With r2SCAN meta-GGA, we obtain for AgCoSe2 (C2/m) a unit-cell volume (Z = 4) of 321.1 Å³.
With PET-MAD-S 1.6 (machine-learned potential), we obtain for tetragonal Ga1 N4 Sc1 Y2 (I-4m2, #119) a unit cell volume of 204.4 Å³, a number of formula units Z of 2 and a volume per atom of 12.77 Å³.
Calculations on rhombohedral Bi1 Cs1 S2 (R3m, #160) with PET-OMat-S (machine-learned potential) yield a unit-cell volume (hexagonal axes, Z = 3) of 375.6 Å³.
Calculations on monoclinic Dy2 N3 Zr2 (C2/m, #12) with r2SCAN meta-GGA yield a unit cell volume of 215.9 Å³ and a number of formula units Z of 2.
With r2SCAN meta-GGA, we obtain for painite (CaAl9ZrO15(BO3)) a unit-cell volume (Z = 2) of 558.0 Å³ and a volume per atom of 9.300 Å³.
With r2SCAN meta-GGA, we obtain for Sr2Bi2O5 (Pnma) a cell volume of 684.2 Å³ and a number of atoms in the cell of 36.
Calculations on Mg2PbBe2Te5 (R3m) with PET-MAD-S 1.6 (machine-learned potential) yield a conventional cell volume (hexagonal axes, Z = 3) of 932.4 Å³.
Calculations on hexagonal As1 Br1 Ni2 (P-6m2, #187) with MACE-MPA-0 (machine-learned potential) yield a unit cell volume (Z = 1) of 67.85 Å³ and a volume per atom of 16.96 Å³.
With r2SCAN meta-GGA, we obtain for tetragonal N3 Nd2 Zr3 (P4/mmm, #123) a volume of the conventional unit cell (Z = 1) of 145.0 Å³.
With PET-OMAD-S (machine-learned potential), we obtain for WGeSi2O8 (P3) a unit cell volume of 222.2 Å³ and a number of atoms in the cell of 12.
Calculations on rhombohedral Ba2 Cl1 K1 O6 (R-3m, #166) with DFT (PBEsol) yield a cell volume (hexagonal axes, 30 atoms) of 414.5 Å³ and a volume per atom of 13.82 Å³.
Calculations on hexagonal Ba1 Mn1 S3 (P63/mmc, #194) with DFT (PBEsol) yield a unit cell volume (10 atoms) of 207.8 Å³.